Calculated properties

compound  space group  method  result
U3B2C4  Immm, #71  r²SCAN  average Bader charge of U 1.95 e; average Bader charge of B 0.90 e; average Bader charge of C -1.91 e
K3Cd2ZnF9  P-3m1, #164  r²SCAN  average Bader charge of K 0.91 e; average Bader charge of Cd 1.49 e; average Bader charge of Zn 1.52 e; average Bader charge of F -0.80 e
Y6Ge2TeS3  C2/m, #12  r²SCAN  average Bader charge of Y 1.75 e; average Bader charge of Ge -2.11 e; average Bader charge of Te -1.44 e; average Bader charge of S -1.61 e
AcInF6  Fm-3m, #225  r²SCAN  average Bader charge of In 2.24 e; average Bader charge of Ac 2.53 e; average Bader charge of F -0.79 e
Ca2Pd4AgSb3  P-4m2, #115  r²SCAN  average Bader charge of Ca 1.47 e; average Bader charge of Pd -0.65 e; average Bader charge of Ag -0.10 e; average Bader charge of Sb -0.08 e
Ba3Mg3Zn8  Immm  r²SCAN  average Bader charge of Ba 1.11 e; average Bader charge of Mg 0.88 e; average Bader charge of Zn -0.75 e
W3O6(P2O7)  P2_1/m, #11  r2SCAN+U  average Bader charge of W 3.08 e; average Bader charge of P 3.92 e; average Bader charge of O -1.32 e
V3MnPd12  P4/mmm, #123  r²SCAN  average Bader charge of V 1.29 e; average Bader charge of Mn 0.95 e; average Bader charge of Pd -0.40 e
Y2IrCu2  C2/c, #15  r²SCAN  average Bader charge of Y 1.62 e; average Bader charge of Ir -2.01 e; average Bader charge of Cu -0.61 e
MgHfRhCu  F-43m, #216  r²SCAN  average Bader charge of Mg 1.58 e; average Bader charge of Hf 1.55 e; average Bader charge of Rh -2.08 e; average Bader charge of Cu -1.05 e
CsKInCl3  C2/m, #12  r2SCAN+rVV10  average Bader charge of Cs 0.86 e; average Bader charge of K 0.85 e; average Bader charge of In 0.68 e; average Bader charge of Cl -0.80 e
Ta4MnFe3  P4/mmm, #123  r²SCAN  average Bader charge of Ta 0.81 e; average Bader charge of Mn -0.73 e; average Bader charge of Fe -0.84 e
C8H7NdO9  P-1, #2  r2SCAN+rVV10  average Bader charge of Nd 2.38 e; average Bader charge of H 0.33 e; average Bader charge of C 0.86 e; average Bader charge of O -1.28 e
ZrPt2In7  I4/mmm, #139  r²SCAN  average Bader charge of Zr 1.19 e; average Bader charge of Pt -1.35 e; average Bader charge of In 0.22 e
NaIrH2Cl8  C2/m, #12  r2SCAN+rVV10  average Bader charge of Na 0.88 e; average Bader charge of Ir 1.39 e; average Bader charge of H 0.36 e; average Bader charge of Cl -0.37 e
Sr3ZnTc2O9  P-3m1  r²SCAN  average Bader charge of Sr 1.65 e; average Bader charge of Zn 1.43 e; average Bader charge of Tc 2.31 e; average Bader charge of O -1.22 e